Simulation summary

compound & space group & method & cell volume [Å³] & number of atoms in the cell & volume per atom [Å³] \\
\hline
KCuFCl2 & I4/mcm & GGA-PBEsol & 380.0 & 20 & 19.00 \\